Simulation summary

| Crystal | Symmetry | System | Method | Formation energy of H_i⁺ at the VBM [eV] |
|---|---|---|---|---|
| zinc-blende InAs | F-43m | interstitial H | r2SCAN, against HSE06's band edges | 1.14 |